Computed values

* ScPt2Ge (space group P63/mmc): r2SCAN meta-GGA plasma frequency 4.42 eV, rms Fermi velocity 6.14 ×10⁵ m/s, resistivity times mean free path 16.7 ×10⁻¹⁶ Ω m², lowest plasma frequency 2.28 eV, highest plasma frequency 5.16 eV, resistivity times mean free path along best axis 12.5 ×10⁻¹⁶ Ω m²
* In2Au3Ag6 (space group C2/m): r2SCAN meta-GGA plasma frequency 7.31 eV, rms Fermi velocity 11.8 ×10⁵ m/s, resistivity times mean free path 11.2 ×10⁻¹⁶ Ω m², lowest plasma frequency 6.66 eV, highest plasma frequency 7.85 eV, resistivity times mean free path along best axis 9.81 ×10⁻¹⁶ Ω m²
* Zn2Ir2CaB (space group P4/mmm): r2SCAN meta-GGA plasma frequency 4.20 eV, rms Fermi velocity 5.86 ×10⁵ m/s, resistivity times mean free path 16.9 ×10⁻¹⁶ Ω m², lowest plasma frequency 4.01 eV, highest plasma frequency 4.29 eV, resistivity times mean free path along best axis 16.2 ×10⁻¹⁶ Ω m²
* Ga3Pt2Ca2Ge (space group Cm): r2SCAN meta-GGA plasma frequency 4.68 eV, rms Fermi velocity 6.79 ×10⁵ m/s, resistivity times mean free path 16.0 ×10⁻¹⁶ Ω m², lowest plasma frequency 3.91 eV, highest plasma frequency 5.70 eV, resistivity times mean free path along best axis 11.1 ×10⁻¹⁶ Ω m²